Computed values

r2SCAN + SOC gives CaSc₂S₄ (space group Pnma, #62) a carrier concentration n = p in the undoped material at 900 K of 3.9e+15 cm^-3. HSE06 + SOC gives HgBeTe₂ (space group Cm, #8) a carrier concentration n = p in the undoped material at 900 K of 7.7e+15 cm^-3. r2SCAN + SOC predicts that MgAl₂Si₂ (space group P-3m1, #164) (remark: The undoped crystal's own electrons and holes change the coefficient by 10 μV/K or more up to 10²¹ per cm³ at 300 K, up to 10²¹ at 600 K and up to 10²¹ at 900 K, and the second set's often at heavier doping and lower temperature too. Those values, of which some even have their sign reversed, hang on the overlap, and on giving electrons and holes the same relaxation time. r2SCAN can close a real gap. HSE06 gives these bands no gap) has a carrier concentration n = p in the undoped material at 300 K of 4.2e+20 cm^-3, a carrier concentration n = p in the undoped material at 600 K of 4.6e+20 cm^-3 and a carrier concentration n = p in the undoped material at 900 K of 5.2e+20 cm^-3. r2SCAN + SOC gives Cu2SiSe3 (space group Cc) (remark: The undoped crystal's own electrons and holes change the coefficient by 10 μV/K or more up to 10¹⁸ per cm³ at 600 K and up to 10¹⁹ at 900 K, and the second set's often at heavier doping and lower temperature too. Those values, of which some even have their sign reversed, hang on the gap, and on giving electrons and holes the same relaxation time. r2SCAN usually makes a gap too narrow. HSE06 gives these bands a gap of 1.37 eV) a carrier concentration n = p in the undoped material at 600 K of 4e+16 cm^-3 and a carrier concentration n = p in the undoped material at 900 K of 8.9e+17 cm^-3. r2SCAN + SOC gives ordered Ba₀.₈Sr₀.₂Te (space group R-3m, #166) a carrier concentration n = p in the undoped material at 900 K of 2.3e+15 cm^-3. HSE06 + SOC predicts that CdAlBiTe (space group R3m, #160) has a carrier concentration n = p in the undoped material at 300 K of 5.7e+16 cm^-3, a carrier concentration n = p in the undoped material at 600 K of 5e+17 cm^-3 and a carrier concentration n = p in the undoped material at 900 K of 1.7e+18 cm^-3. r2SCAN + SOC predicts that orthorhombic Sr₂Ge (space group Pnma, #62) (remark: The undoped crystal's own electrons and holes change the coefficient by 10 μV/K or more up to 10¹⁸ per cm³ at 600 K and up to 10¹⁹ at 900 K, and the second set's often at heavier doping and lower temperature too. Those values, of which some even have their sign reversed, hang on the gap, and on giving electrons and holes the same relaxation time. r2SCAN usually makes a gap too narrow) has a carrier concentration n = p in the undoped material at 600 K of 8.7e+16 cm^-3 and a carrier concentration n = p in the undoped material at 900 K of 1.8e+18 cm^-3. r2SCAN + SOC predicts that Bi₂Ge₂S₅ (space group P-3m1, #164) (remark: The undoped crystal's own electrons and holes change the coefficient by 10 μV/K or more up to 10¹⁹ per cm³ at 600 K and up to 10²⁰ at 900 K, and the second set's often at heavier doping and lower temperature too. Those values hang on the gap, and on giving electrons and holes the same relaxation time. r2SCAN usually makes a gap too narrow. HSE06 gives these bands a gap of 0.62 eV) has a carrier concentration n = p in the undoped material at 300 K of 9.5e+15 cm^-3, a carrier concentration n = p in the undoped material at 600 K of 1.7e+18 cm^-3 and a carrier concentration n = p in the undoped material at 900 K of 1.3e+19 cm^-3.